Computed values

r2SCAN gives C15 ThMg2 (remark: metallic, and in good metals electrons carry most of the heat) an electronic thermal conductivity by Wiedemann Franz at 300 K of 13 W/(m K), a bulk over shear modulus of 2.48, a longitudinal sound speed of 3.64 km/s, a transverse sound speed of 1.86 km/s, a mean sound speed of 2.09 km/s, a Debye temperature of 209 K and a minimum lattice thermal conductivity of 0.47 W/(m K).
HSE06 + SOC gives the niobium ruthenium silicide Nb2Ru3Si2 (No. 160) a undoped Seebeck coefficient with scattering by density of states (600 K) of -506 μV/K and a undoped Seebeck coefficient with scattering by density of states (900 K) of -373 μV/K.
SOGGA gives ZrAu2Al intermetallic (No. 194) a formation energy of -0.59 eV/atom.
SevenNet-l3i5 (machine-learned potential) gives Rh5CoAl6 intermetallic (No. 65) a volume of 13.3 Å³/atom.
HSE06 predicts that the Co_Zr defect in yttrium zirconium oxide Y4Zr3O12 (No. 2) (Wyckoff position 1a (0, 0, 0)) (remark: further charges may be stable) has a transition level above valence band (-1/-2) of 2.71 eV and a transition level below conduction band (-1/-2) of 3.12 eV.
r2SCAN gives the Lu3Cd/a-ZrO2 interface (remark: a learned potential made the glass; this method failed a lab check: effective work function on HfO₂) an effective work function of 3.621 eV.
HSE06 gives C18H11BF2N2O2 (P21) a calculated least direct gap of 2.37 eV and a calculated band gap with spin-orbit coupling of 2.34 eV.
r2SCAN+U gives the yttrium iron tungsten oxide YFeW2O8 (No. 2) a distance to the next valence band of its spin of 0.69 eV.
r2SCAN+rVV10 gives CsCrSnS4 (Pm) an electrons per atom (filled shells, Cs 5p) of 6.0, a band centre from the valence band top (filled shells, Cs 5p) of -8.13 eV, an electrons per atom (filled shells, Cr 3d) of 4.6, a band centre from the valence band top (filled shells, Cr 3d) of -1.64 eV, an electrons per atom (filled shells, Sn 5s) of 1.2 and a band centre from the valence band top (filled shells, Sn 5s) of -7.67 eV.
r2SCAN+rVV10 gives cubic BP(110) grown on SnSe(100) [Pnma] a work of separation of 0.74 J/m², a shortest distance across of 2.07 Å and an interface dipole of 0.99 eV.
HSE06 predicts that In substituting for Au (site 2 of 3) in BaAu12 (C2/m) (1 in 24) has a substitution energy of -0.49 eV.
r2SCAN predicts that the (110) face of strontium niobium oxide Sr2Nb2O7 (No. 12) has a surface energy of 0.60 J/m2.